At the r2SCAN+rVV10 level, C₅H₁₁Cl₂O₃V in P1̄, no. 2 shows a distance to the next valence band of 0.00 eV.
According to r2SCAN with spin–orbit coupling, Fe₄Al₂C in I4₁/amd, no. 141 has a magnetic anisotropy constant of -0.66 MJ/m³, a magnetic anisotropy energy of -0.081 meV per magnetic atom and a spin magnetisation of 0.28 T.
According to HSE12, NbRh3 in Pm-3m (-3% biaxial strain in the (110) plane) has a lowest optical phonon at the zone centre (negative if imaginary) of 140.7 cm⁻¹.
According to HSE, a neutral vacant potassium site in KCuTe in P6̄m2, no. 187 (supercell size: 24 atoms) has a calculated widest gap near the Fermi level of 1.605 eV and a calculated gap between filled and empty levels of 0.000 eV.
According to r²SCAN, InSbO₄ in Cmmm, no. 65 (300 K) has a frequency below which heat is carried (50%) of 99 cm-1 and a frequency below which heat is carried (90%) of 227 cm-1.
At the r²SCAN level, zircon-type LuVO₄ shows a highest phonon frequency of 978 cm-1, a highest longitudinal phonon frequency at gamma of 972 cm-1, a mean phonon frequency of 386 cm-1, a Debye temperature of the mean phonon frequency of 740 K, a widest phonon gap of 269 cm-1 and a zero point energy of 71.7 meV/atom.
At the r²SCAN level, wurtzite BeS ((112̄0)-plane biaxial strain: -0.75%) shows a lattice constant a of 3.421 Å, a lattice constant c of 5.624 Å, a density of 2.380 g/cm³, a mean distance to the nearest neighbour of 2.098 Å, a shortest distance from Be to its first shell of neighbours of 2.098 Å and a longest distance from Be to its first shell of neighbours of 2.106 Å. In experiments on unstrained BeS (cubic, F-43m), the density is 2.36 g/cm³ (298 K).
According to r2SCAN+rVV10 with HSE06 band edges, chlorine incorporated on the sulfur sublattice in RbYS₂ in R3̄m, no. 166 has a transition level above valence band (+1/0) of 3.20 eV and a transition level below conduction band (+1/0) of 0.07 eV.
According to r²SCAN, MoTaAlC in P63mc has a resistivity from phonons at 300 K (in the basal plane) of 15.36 μΩ cm, a resistivity from phonons at 300 K (along c) of 55.22 μΩ cm, an electron-phonon coupling constant λ of 0.398 and an electrons' mean free path at 300 K of 7.004 nm.
At the r2SCAN with spin–orbit coupling level, holes in Ag3SbO4 in P4122 (remark: The undoped crystal's own electrons and holes change the coefficient by 10 μV/K or more up to 10¹⁹ per cm³ at 300 K, up to 10²⁰ at 600 K and up to 10²¹ at 900 K, and the second set's often at heavier doping and lower temperature too. Those values, of which some even have their sign reversed, hang on the gap, and on giving electrons and holes the same relaxation time. r2SCAN usually makes a gap too narrow. HSE06 gives these bands a gap of 1.04 eV) shows a Seebeck coefficient at 300 K (doping 1e+18 per cm³) of 74 μV/K, a Seebeck coefficient at 300 K (doping 1e+19 per cm³) of 464 μV/K, a Seebeck coefficient at 300 K (doping 1e+20 per cm³) of 287 μV/K and a Seebeck coefficient at 300 K (doping 1e+21 per cm³) of 121 μV/K.
At the MACE-MPA-0 (machine-learned potential) level, InGa₂B₂Bi₅ in R3m, no. 160 (remark: without LO-TO splitting) shows a highest zone-center phonon frequency of 435 cm-1.
At the HSE06+BSE level, CaTiP₂O₈ in C2/m, no. 12 shows a binding energy of the lowest direct exciton of 1.167 eV, an energy of the lowest bright exciton of 3.288 eV, a reflectance at 589 nm of 9.929 % and a refractive index at 589 nm of 1.920.